{"compound": "AlNbO6Ti", "space_group": "P42nm", "method": "DFT (r2SCAN)", "unit-cell volume (18 atoms) [Å³]": 185.8}